Computed values

r2SCAN+rVV10 run on GdHICl (P63mc) finished: DOS effective mass md* of the conduction band = 50 m₀, Nc at 300 K = 8.9e+21 cm^-3, energy distance to the next-lowest conduction band with the same spin orientation = 0.00 eV, mh* = 1.7 m₀, mdh* = 4.0 m₀, effective valence band density of states (300 K) = 2e+20 cm^-3
r2SCAN+rVV10 run on RbTlSiS₃ (C2/m) finished: DOS effective mass md* of the conduction band = 1.5 m₀, Nc at 300 K = 4.7e+19 cm^-3, energy separation to the next conduction band = 0.98 eV, mh* = 1.1 m₀, mdh* = 2.2 m₀, effective valence band density of states (300 K) = 8.3e+19 cm^-3
r2SCAN+rVV10 run on TlTaO3 (P-31c) finished: DOS effective mass md* of the conduction band = 0.80 m₀, Nc at 300 K = 1.8e+19 cm^-3, energy separation to the next conduction band = 0.43 eV, mh* = 0.64 m₀, mdh* = 0.67 m₀, effective valence band density of states (300 K) = 1.4e+19 cm^-3
r2SCAN+rVV10 run on RbPb2Br5 (I4/mcm) finished: DOS effective mass md* of the conduction band = 0.99 m₀, Nc at 300 K = 2.5e+19 cm^-3, energy separation to the next conduction band = 0.28 eV, mh* = 2.2 m₀, mdh* = 6.0 m₀, effective valence band density of states (300 K) = 3.7e+20 cm^-3
r2SCAN+U run on Mn₂(SO₄)₃ (manganese(III) sulfate) (R-3) finished: DOS effective mass md* of the conduction band = 22 m₀, Nc at 300 K = 2.6e+21 cm^-3, energy distance to the next-lowest conduction band with the same spin orientation = 0.00 eV, mh* = 25 m₀, mdh* = 22 m₀, effective valence band density of states (300 K) = 2.6e+21 cm^-3
r²SCAN run on Sr₅Si₂N₆ (C2/c) finished: DOS effective mass md* of the conduction band = 0.44 m₀, Nc at 300 K = 7.2e+18 cm^-3, energy separation to the next conduction band = 0.57 eV, mh* = 1.4 m₀, mdh* = 1.9 m₀, effective valence band density of states (300 K) = 6.7e+19 cm^-3
r2SCAN+rVV10 run on Rb₂ZrAs₂ (Ibam) finished: DOS effective mass md* of the conduction band = 1.8 m₀, Nc at 300 K = 6.3e+19 cm^-3, energy separation to the next conduction band = 0.01 eV, mh* = 0.52 m₀, mdh* = 1.1 m₀, effective valence band density of states (300 K) = 3e+19 cm^-3
r2SCAN+U run on (VO)3(AsO4)2·2H2O (P-1) finished: DOS effective mass md* of the conduction band = 4.4 m₀, Nc at 300 K = 2.3e+20 cm^-3, energy distance to the next-lowest conduction band with the same spin orientation = 0.00 eV, energy separation to the opposite-spin conduction band minimum = 0.80 eV, mh* = 10 m₀, mdh* = 4.8 m₀
r2SCAN+U run on HgCoPu2O8 (Cmmm) finished: DOS effective mass md* of the conduction band = 7.1 m₀, Nc at 300 K = 4.7e+20 cm^-3, energy distance to the next-lowest conduction band with the same spin orientation = 0.06 eV, mh* = 5.8 m₀, mdh* = 7.2 m₀, effective valence band density of states (300 K) = 4.8e+20 cm^-3
r²SCAN run on CaPdO₃ (P6₃22) finished: DOS effective mass md* of the conduction band = 13 m₀, Nc at 300 K = 1.2e+21 cm^-3, energy separation to the next conduction band = 0.00 eV, mh* = 4.2 m₀, mdh* = 11 m₀, effective valence band density of states (300 K) = 9.6e+20 cm^-3
r2SCAN+U run on KBaMoF6 (P-31c) finished: DOS effective mass md* of the conduction band = 0.61 m₀, Nc at 300 K = 1.2e+19 cm^-3, energy distance to the next-lowest conduction band with the same spin orientation = 0.17 eV, energy separation to the opposite-spin conduction band minimum = 0.00 eV, mdh* = 18 m₀, effective valence band density of states (300 K) = 1.8e+21 cm^-3
r2SCAN+rVV10 run on C18H34Ge4S2 (P-1) finished: DOS effective mass md* of the conduction band = 5.4 m₀, Nc at 300 K = 3.1e+20 cm^-3, energy separation to the next conduction band = 1.27 eV, mh* = 3.7 m₀, mdh* = 7.0 m₀, effective valence band density of states (300 K) = 4.7e+20 cm^-3
r2SCAN+rVV10 run on MgMn₃Se₄ (Pmn2₁) finished: DOS effective mass md* of the conduction band = 8.3 m₀, Nc at 300 K = 6e+20 cm^-3, energy distance to the next-lowest conduction band with the same spin orientation = 0.00 eV, mh* = 0.95 m₀, mdh* = 1.6 m₀, effective valence band density of states (300 K) = 5.1e+19 cm^-3
r²SCAN run on Na₆RhF₁₂ (P-1) finished: DOS effective mass md* of the conduction band = 14 m₀, Nc at 300 K = 1.3e+21 cm^-3, energy distance to the next-lowest conduction band with the same spin orientation = 0.00 eV, energy separation to the opposite-spin conduction band minimum = 2.36 eV, mh* = 13 m₀, mdh* = 11 m₀
r²SCAN run on Ag₃NbI₂F₆ (C2/m) finished: DOS effective mass md* of the conduction band = 8.5 m₀, Nc at 300 K = 6.2e+20 cm^-3, energy separation to the next conduction band = 0.01 eV, mh* = 1.1 m₀, mdh* = 1.4 m₀, effective valence band density of states (300 K) = 4.4e+19 cm^-3
r2SCAN+rVV10 run on C₁₁H₁₀CuN₄O₅ (P-1) finished: DOS effective mass md* of the conduction band = 19 m₀, Nc at 300 K = 2.1e+21 cm^-3, energy distance to the next-lowest conduction band with the same spin orientation = 0.80 eV, mdh* = 20 m₀, effective valence band density of states (300 K) = 2.2e+21 cm^-3, E(VB) − E(VB−1) in the spin channel of the valence-band maximum = 0.08 eV
r2SCAN+rVV10 run on C12H12Br4N2O4 (C2/c) finished: DOS effective mass md* of the conduction band = 7.9 m₀, Nc at 300 K = 5.5e+20 cm^-3, energy separation to the next conduction band = 0.00 eV, mh* = 2.4 m₀, mdh* = 3.1 m₀, effective valence band density of states (300 K) = 1.4e+20 cm^-3
r2SCAN+U run on Sr₂BiNiO₆ (I4/m) finished: DOS effective mass md* of the conduction band = 2.0 m₀, Nc at 300 K = 6.9e+19 cm^-3, energy distance to the next-lowest conduction band with the same spin orientation = 2.88 eV, energy separation to the opposite-spin conduction band minimum = 0.66 eV, mh* = 0.81 m₀, mdh* = 0.69 m₀
r2SCAN+rVV10 run on C10H8HgI2N2S2 (C2/c) finished: DOS effective mass md* of the conduction band = 6.3 m₀, Nc at 300 K = 4e+20 cm^-3, energy separation to the next conduction band = 0.00 eV, mh* = 2.2 m₀, mdh* = 7.3 m₀, effective valence band density of states (300 K) = 4.9e+20 cm^-3
r²SCAN run on BeP₂O₆ (beryllium metaphosphate) (P2₁/c) finished: DOS effective mass md* of the conduction band = 0.57 m₀, Nc at 300 K = 1.1e+19 cm^-3, energy separation to the next conduction band = 0.74 eV, mh* = 14 m₀, mdh* = 17 m₀, effective valence band density of states (300 K) = 1.8e+21 cm^-3
r2SCAN+rVV10 run on NaInBr₄ (P2₁2₁2₁) finished: DOS effective mass md* of the conduction band = 0.45 m₀, Nc at 300 K = 7.7e+18 cm^-3, energy separation to the next conduction band = 0.49 eV, mh* = 5.6 m₀, mdh* = 9.0 m₀, effective valence band density of states (300 K) = 6.8e+20 cm^-3
r2SCAN+U+rVV10 run on RbHgMnBr₅ (C2/c) finished: DOS effective mass md* of the conduction band = 0.60 m₀, Nc at 300 K = 1.2e+19 cm^-3, energy distance to the next-lowest conduction band with the same spin orientation = 0.33 eV, mh* = 5.1 m₀, mdh* = 5.0 m₀, effective valence band density of states (300 K) = 2.8e+20 cm^-3
r2SCAN+U run on Sr₂NiRhO₅ (Cc) finished: DOS effective mass md* of the conduction band = 6.3 m₀, Nc at 300 K = 4e+20 cm^-3, energy distance to the next-lowest conduction band with the same spin orientation = 1.25 eV, mh* = 3.8 m₀, mdh* = 8.4 m₀, effective valence band density of states (300 K) = 6.1e+20 cm^-3
r2SCAN+rVV10 run on C₁₅H₁₇NO₂S (P-1) finished: DOS effective mass md* of the conduction band = 10 m₀, Nc at 300 K = 8.4e+20 cm^-3, energy separation to the next conduction band = 0.00 eV, mh* = 26 m₀, mdh* = 14 m₀, effective valence band density of states (300 K) = 1.3e+21 cm^-3
r2SCAN+rVV10 run on K₂HgZn₂Se₄ (C2/m) finished: DOS effective mass md* of the conduction band = 2.3 m₀, Nc at 300 K = 8.6e+19 cm^-3, energy separation to the next conduction band = 1.09 eV, mh* = 0.76 m₀, mdh* = 2.2 m₀, effective valence band density of states (300 K) = 8.4e+19 cm^-3
r²SCAN run on Nd4Al2O9 (P21/c) finished: DOS effective mass md* of the conduction band = 0.53 m₀, Nc at 300 K = 9.7e+18 cm^-3, energy separation to the next conduction band = 0.72 eV, mh* = 6.5 m₀, mdh* = 6.4 m₀, effective valence band density of states (300 K) = 4.1e+20 cm^-3
r2SCAN+U run on hexagonal cesium nickel fluoride (P6₃/mmc) finished: DOS effective mass md* of the conduction band = 19 m₀, Nc at 300 K = 2e+21 cm^-3, energy distance to the next-lowest conduction band with the same spin orientation = 0.00 eV, energy separation to the opposite-spin conduction band minimum = 0.70 eV, mh* = 10 m₀, mdh* = 12 m₀
r2SCAN+rVV10 run on ScBr3 (R-3) finished: DOS effective mass md* of the conduction band = 11 m₀, Nc at 300 K = 9.4e+20 cm^-3, energy separation to the next conduction band = 0.01 eV, mh* = 1.5 m₀, mdh* = 3.2 m₀, effective valence band density of states (300 K) = 1.4e+20 cm^-3
r²SCAN run on KLiNd₂Mo₄O₁₆ (C2/c) finished: DOS effective mass md* of the conduction band = 11 m₀, Nc at 300 K = 9.6e+20 cm^-3, energy separation to the next conduction band = 0.00 eV, mh* = 4.2 m₀, mdh* = 4.5 m₀, effective valence band density of states (300 K) = 2.4e+20 cm^-3
r2SCAN+rVV10 run on Rb4Ag2SbP (Amm2) finished: DOS effective mass md* of the conduction band = 0.51 m₀, Nc at 300 K = 9e+18 cm^-3, energy separation to the next conduction band = 0.20 eV, mh* = 3.6 m₀, mdh* = 5.0 m₀, effective valence band density of states (300 K) = 2.8e+20 cm^-3
r²SCAN run on Lu₅Os₂O₁₂ (C2/m) finished: DOS effective mass md* of the conduction band = 7.6 m₀, Nc at 300 K = 5.3e+20 cm^-3, energy distance to the next-lowest conduction band with the same spin orientation = 0.41 eV, mh* = 12 m₀, mdh* = 13 m₀, effective valence band density of states (300 K) = 1.1e+21 cm^-3
r2SCAN+rVV10 run on TlBaSCl (R3m) finished: DOS effective mass md* of the conduction band = 0.42 m₀, Nc at 300 K = 6.8e+18 cm^-3, energy separation to the next conduction band = 1.70 eV, mh* = 1.7 m₀, mdh* = 1.8 m₀, effective valence band density of states (300 K) = 5.8e+19 cm^-3